DFT results

PbAlF5 (I4/m) / r2SCAN meta-GGA / energy above hull: 5 meV/atom / cohesive energy: 4.87 eV/atom / density: 5.98 g/cm³ / formation energy with spin-orbit coupling: -3.265 eV/atom
PuBr2Cl6 (C2/c) / r²SCAN+rVV10 / energy above hull: 62 meV/atom / cohesive energy: 2.81 eV/atom / density: 3.63 g/cm³ / formation energy with spin-orbit coupling: -1.208 eV/atom
Na4Sr3P4 (Immm) / r2SCAN meta-GGA / energy above hull: 67 meV/atom / cohesive energy: 2.95 eV/atom / density: 3.01 g/cm³
BaY2MnS5 (I4/mcm) / r2SCAN meta-GGA / energy above hull: 78 meV/atom / cohesive energy: 5.25 eV/atom / density: 4.33 g/cm³
Rb2Sm2US6 (C2/m) / r²SCAN+rVV10 (remark: 4f levels left out) / energy above hull: 15 meV/atom / density: 4.48 g/cm³ / net moment without 4f moments: 0.00 μB per formula unit
K2RuW3O12 (R-3m) / r2SCAN meta-GGA / energy above hull: 68 meV/atom / cohesive energy: 5.78 eV/atom / density: 5.69 g/cm³ / formation energy with spin-orbit coupling: -2.105 eV/atom
IrTe6I3 (R-3c) / r²SCAN+rVV10 / energy above hull: 0.0 meV/atom / cohesive energy: 2.91 eV/atom / density: 6.45 g/cm³ / formation energy with spin-orbit coupling: -0.192 eV/atom
Rb2Cd2TeSe2 (C2/m) / r²SCAN+rVV10 / energy above hull: 74 meV/atom / cohesive energy: 2.70 eV/atom / density: 4.66 g/cm³ / formation energy with spin-orbit coupling: -0.947 eV/atom
ordered Mg0.5Zn0.5Se (Pmn2_1) / r²SCAN+rVV10 / energy above hull: 25 meV/atom / cohesive energy: 3.35 eV/atom / density: 4.25 g/cm³
CsCu2AtCl2 (P21/m) / r²SCAN+rVV10 / energy above hull: 0.0 meV/atom / density: 5.33 g/cm³ / formation energy with spin-orbit coupling: -0.989 eV/atom
C7H10ClN3O3S (P-1) / r²SCAN+rVV10 / energy above hull: 191 meV/atom / cohesive energy: 4.58 eV/atom / density: 1.62 g/cm³
NaInPaBr6 (P-31c) / r²SCAN+rVV10 / energy above hull: 22 meV/atom / cohesive energy: 3.66 eV/atom / density: 4.38 g/cm³ / formation energy with spin-orbit coupling: -1.488 eV/atom
Cu2BeSiTe4 (I-42m) / r²SCAN+rVV10 / energy above hull: 33 meV/atom / cohesive energy: 3.54 eV/atom / density: 5.65 g/cm³ / formation energy with spin-orbit coupling: -0.157 eV/atom
Ba6SrZr(BO3)6 (R-3) / r2SCAN meta-GGA / energy above hull: 0.0 meV/atom / cohesive energy: 6.48 eV/atom / density: 4.81 g/cm³
K2Co3(SO4)3(OH)2·2H2O (Cmc2_1) / r²SCAN+U / energy above hull: 0.0 meV/atom / density: 3.09 g/cm³
CuAlTe2 (Pm) / r²SCAN+rVV10 / energy above hull: 55 meV/atom / cohesive energy: 3.56 eV/atom / density: 5.45 g/cm³ / formation energy with spin-orbit coupling: -0.332 eV/atom; vs experiment: CuAlTe2 (chalcopyrite, I-42d): density = 5.5 g/cm³